Calculated properties

[r²SCAN] Zr2Co21B6 (Fm-3m): μ_0M_s = 1.09 T, spin polarization P at the Fermi energy = -63 %
[r²SCAN] tetragonal copper magnesium aluminum selenide CuMg₂AlSe₄ (I4̄2m), (0 0 1) slab, a half layer of Mg termination above 2 Se, from the bulk band edges: CBM depth below vacuum = 4.5 eV
[HSE06] tetragonal magnesium rhodium platinum boride MgRh₂PtB (P4/mmm), Rh_Mg (q = 0), 30 atoms per supercell: density of states within about 0.4 eV of the Fermi energy = 0.472 states/eV per atom
[r²SCAN+rVV10 shifted to the HSE06 gap] triclinic C₁₇H₁₄N₄OS (P1̄): static refractive index n(0) = 1.89, high-frequency relative permittivity = 3.58, n(589 nm) = 1.98, long-wavelength birefringence = 0.430, birefringence Δn at 589 nm = 0.566, Abbe value = 12
[r²SCAN] rhombohedral sodium aluminum oxide NaAl₁₁O₁₇ (R3m): calculated smallest direct gap = 5.37 eV [observed: NaAl11O17 (β-alumina, P63/mmc): band gap 6.0 eV]
[r²SCAN shifted to the HSE06 gap] tetragonal Nb₄Ni₅Sn₅ intermetallic (I4̄): calculated offset of the absorption onset above the band gap = 0.25 eV, absorption threshold for vertical transitions at α = 10 μm⁻¹ = 1.18 eV, direct absorption coefficient at 589 nm = 75 per μm, theoretical maximum power conversion efficiency of a 0.5 μm thick solar cell from direct absorption = 18.8 %
[PBEsol] cubic SrLaZnIn intermetallic (F4̄3m): lowest zone-centre optic mode frequency (negative when imaginary) = 74.58 cm-1, EPC constant λ = 0.583, electronic mean free path at T = 300 K = 5.635 nm
[MACE-MPA-0 (machine-learned potential)] trigonal cesium indium cadmium bromide CsInCdBr₆ (P312): second-order elastic constant C44 = 4.32 GPa, ν_VRH = 0.314, longitudinal wave speed cL in a polycrystal = 2.287 km s⁻¹, transverse elastic wave velocity in the polycrystal = 1.191 km s⁻¹, θD from the mean sound velocity = 114.3 K